DFT-r2SCAN predicts that Sr3Ir4Sn13 (Pm-3n) has a unit cell volume of 962.0 Å³ and a number of atoms in the cell of 40. RPBE+D3 predicts that Al2NP (P3m1) has a conventional cell volume of 60.62 Å³ and a number of atoms in the cell of 4. rev-vdW-DF2 predicts that As2Se (C2/m) has a conventional cell volume (Z = 8) of 566.9 Å³. r2SCAN+rVV10 gives K5Rb2Br7 (Immm) a unit cell volume (Z = 4) of 2181 Å³. CHGNet 0.3.0 (machine-learned potential) predicts that CsCl-type AlNi has a unit cell volume of 24.05 Å³, a number of formula units Z of 1 and a volume per atom of 12.02 Å³. DFT-HSE06 gives MoW5N6 (P-6m2) a unit cell volume (12 atoms) of 120.2 Å³. DFT-PBEsol predicts that Sr5Te3SSe (Cm) has a unit cell volume of 655.3 Å³ and a number of atoms in the cell of 20. DFT-PBEsol predicts that Na4Se3S (P3m1) has a unit-cell volume of 191.8 Å³ and a number of formula units Z of 1. DFT-PBE predicts that rock-salt VN (Fm-3m) has a volume of the conventional unit cell (8 atoms) of 69.76 Å³. DFT-PBEsol predicts that NbInC2 (P6_3mc) has a cell volume V (8 atoms) of 120.5 Å³ and a volume per atom of 15.06 Å³. DFT (LDA) gives chalcopyrite SnCdSb2 a unit-cell volume (Z = 4) of 531.0 Å³ and a volume per atom of 33.19 Å³. r2SCAN+rVV10 predicts that ScCuSrSe3 (Cmcm) has a unit cell volume of 536.2 Å³ and a number of formula units Z of 4. DFT-r2SCAN gives NbCrO3 (R-3c) a unit-cell volume (hexagonal axes, Z = 6) of 348.5 Å³. HSE03+SOC predicts that MnTa2 (I4/mmm) has a unit cell volume of 93.19 Å³, a number of formula units Z of 2 and a volume per atom of 15.53 Å³. vdW-DF-cx predicts that Fe2CrO4 (Imma) has a conventional cell volume (28 atoms) of 284.8 Å³. DFT-HSE06 predicts that MnO (P4_2/mmc) (remark: doubtful) has a volume of the conventional unit cell of 53.86 Å³ and a number of atoms in the cell of 4.